* NdKTe4 (P4/nbm, #125): r2SCAN+rVV10 elastic constant C11 64.8 GPa, elastic constant C12 36.6 GPa, elastic constant C13 13.0 GPa, elastic constant C33 36.0 GPa, elastic constant C44 14.6 GPa, elastic constant C66 41.5 GPa